compound & space group & system & method & result \\
\hline
Ni3Sc2Zr & Cmmm & - & r2SCAN & volume 16 Å³ per atom \\
MgO12Re2Sr4 & R-3m & n-type carriers & HSE06 with spin–orbit coupling & highest power factor over relaxation time (300 K) 23 ×10¹⁰ W/(m K² s); highest power factor over relaxation time (600 K) 30 ×10¹⁰ W/(m K² s); highest power factor over relaxation time (900 K) 31 ×10¹⁰ W/(m K² s) \\
Bi3Li4 & Pmmm & - & r2SCAN & ratio of the second-greatest to the greatest of the three principal plasma energies 0.53; share of sunlight that a flat surface absorbs 31 %; transmittance of daylight through a film 10 nm thick 42 %; plasmonic quality −ε1/ε2 at 633 nm 1.27; reflectance at 633 nm 63 %; contrast of the reflectance between polarisations at 633 nm 69 points \\
AlCoF6Fr & Imma & - & r²SCAN+U & computed band gap 4.0 eV \\
NaInSe2 & I41/amd & - & DD-r²SCANH with spin-orbit coupling & excess of the least direct gap over the band gap by DD-r2SCANH 0.23 eV \\
Ca3CoO6Sc & R-3c & holes & r²SCAN+U with spin–orbit coupling & highest power factor over relaxation time (300 K) 6.5 ×10¹⁰ W/(m K² s); highest power factor over relaxation time (600 K) 14 ×10¹⁰ W/(m K² s); highest power factor over relaxation time (900 K) 17 ×10¹⁰ W/(m K² s) \\
C3HfTiW & Imm2 & dilute Cu impurity & r2SCAN & heat of solution of Cu 2.47 eV; heat of solution of Cu at saturation 2.47 eV; change of volume by one atom of Cu 8.8 Å³; excess of the heat at saturation over that from the element 0.00 eV \\
Pd4Pt4Au & I4/mmm & - & r2SCAN & site moments (Pd) 0.33 μB; site moments (Pt) 0.39 μB; site moments (Au) 0.08 μB \\
CdCu2Se2SiTe2 & Fmm2 & - & strained cells' levels (r²SCAN, without spin-orbit coupling) & holes' deformation potential 1.9 eV \\
Ca5MgGa4 & P4/mmm & - & r2SCAN & mean Bader basin volume (Ca) 15.5 Å³; mean Bader basin volume (Mg) 38.3 Å³; mean Bader basin volume (Ga) 35.0 Å³ \\
rhombohedral aluminum trifluoride & - & iron at an interstitial site, in the growth that favours it most & r²SCAN with HSE06 band edges & formation energy with Fermi level at valence band top (charge +3) -9.58 eV; formation energy with Fermi level at valence band top (charge +2) -7.66 eV; formation energy with Fermi level at valence band top (charge +1) -1.69 eV; formation energy with Fermi level at valence band top (charge 0) 7.60 eV; formation energy with Fermi level at valence band top (charge -1) 16.40 eV; formation energy with Fermi level at valence band top (charge -2) 27.09 eV \\
Cmcm Pd3Te2(010) on a R-3m NaTmS2(10-14) substrate & - & - & r²SCAN+rVV10 & shortest distance across 2.43 Å; interface dipole 0.74 eV \\